First-principles data

When tetragonal InSe in I4/mmm, tetragonal is calculated with r2SCAN+D3(BJ), the cell volume V is 196.6 Å³ and the number of atoms in the cell is 8. We ran PBEsol on orthorhombic BaCdPt2In in F222, orthorhombic and found that its cell volume V is 466.1 Å³, its number of atoms in the cell is 20 and its volume per atom is 23.30 Å³. We ran PBE on tetragonal TaSnS8 in P422, tetragonal and found that its cell volume V is 223.6 Å³ and its number of atoms in the cell is 10. When Cs2Li4BrCl5 in I-42m is calculated with HISS+SOC, the cell volume V is 621.7 Å³ and the number of formula units Z is 2. When orthorhombic Sn2SbAs3 in Imm2, orthorhombic is calculated with r2SCAN+rVV10, the cell volume V is 287.6 Å³ and the number of formula units Z is 2. We ran MACE-MPA-0 (machine-learned potential) on orthorhombic CaZn2O3 in Immm, orthorhombic and found that its cell volume V is 144.1 Å³ and its number of formula units Z is 2. We ran r2SCAN on monoclinic CaLa7Bi7TeO32 in P2, monoclinic and found that its cell volume V (48 atoms) is 702.7 Å³. We ran PBEsol on hexagonal Sr3NBi in P6_3/mmc, hexagonal and found that its cell volume V (10 atoms) is 286.5 Å³. When tetragonal WIrO4 in P-42_1m, tetragonal is calculated with PBEsol, the cell volume V (12 atoms) is 131.5 Å³ and the volume per atom is 10.96 Å³. When ferroelectric orthorhombic ZrO2 is calculated with PET-MAD-S 1.6 (machine-learned potential), the cell volume V is 136.4 Å³ and the number of atoms in the cell is 12. We ran r2SCAN on monoclinic KUSiO5(OH) in P2_1, monoclinic and found that its cell volume V is 298.4 Å³, its number of atoms in the cell is 20 and its volume per atom is 14.92 Å³. We ran PBEsol on M-type LuTaO4 and found that its cell volume V is 280.9 Å³ and its number of formula units Z is 4. We ran PET-OMat-S (machine-learned potential) on Heusler TiNi2Al and found that its cell volume V (16 atoms) is 204.0 Å³ and its volume per atom is 12.75 Å³. When BeCd3Se4 in P-43m is calculated with PBEsol+D3(BJ), the cell volume V (Z = 1) is 193.1 Å³ and the volume per atom is 24.14 Å³. We ran PET-MAD-S 1.6 (machine-learned potential) on CsMgInAs2 in C2/m and found that its cell volume V (Z = 4) is 646.4 Å³. We ran r2SCAN on rhombohedral Mn3FeSi4 in R3, rhombohedral and found that its cell volume V (hexagonal axes, Z = 3) is 278.4 Å³. We ran PBEsol on tetragonal Hf5Cd4Al in P4/mmm, tetragonal and found that its cell volume V (10 atoms) is 197.2 Å³. When trigonal Mg3S4 in P-3m1, trigonal is calculated with r2SCAN, the cell volume V (7 atoms) is 131.0 Å³ and the volume per atom is 18.72 Å³. We ran r2SCAN on Mo2ZnN in P-3m1 and found that its cell volume V is 101.0 Å³ and its number of formula units Z is 2. We ran PBEsol+D3 on rhombohedral In2PBr in R3m, rhombohedral and found that its cell volume V (hexagonal axes, Z = 3) is 363.0 Å³. We ran rev-vdW-DF2 on Ti2Hf3WC3 in P3m1 and found that its cell volume V (Z = 1) is 130.6 Å³. We ran WC on trigonal Fe2Ni in P-3m1, trigonal and found that its cell volume V (3 atoms) is 33.20 Å³ and its volume per atom is 11.07 Å³. We ran rev-vdW-DF2 on orthorhombic CsTmCdTe3 in Cmcm, orthorhombic and found that its cell volume V is 869.8 Å³ and its number of formula units Z is 4. When monoclinic K5As4 in C2/m, monoclinic is calculated with r2SCAN+rVV10, the cell volume V (18 atoms) is 565.6 Å³ and the volume per atom is 31.42 Å³. When BaHgO2 in R-3m is calculated with MACE-MPA-0+D3(BJ) (machine-learned potential), the cell volume V (hexagonal axes, 12 atoms) is 290.2 Å³. We ran PBE on Rb2SnBrClI4 in I4mm and found that its cell volume V is 771.5 Å³ and its number of formula units Z is 2. When tetragonal V2Mn in I4/mmm, tetragonal is calculated with PBEsol, the cell volume V is 71.23 Å³ and the number of atoms in the cell is 6. We ran r2SCAN on tetragonal ZrTa2Nb in P4/mmm, tetragonal and found that its cell volume V (4 atoms) is 77.28 Å³. When trigonal LiPuVF6 in P-31c, trigonal is calculated with r2SCAN+U, the cell volume V is 241.7 Å³ and the number of formula units Z is 2. When NbS2 in R-3m is calculated with rev-vdW-DF2, the cell volume V (hexagonal axes) is 347.8 Å³ and the number of formula units Z is 6. When monoclinic U3P3S in Cc, monoclinic is calculated with r2SCAN, the cell volume V is 583.2 Å³ and the number of formula units Z is 4. When orthorhombic Cu3CoNi2P3 in Amm2, orthorhombic is calculated with vdW-DF-C09, the cell volume V (18 atoms) is 209.5 Å³.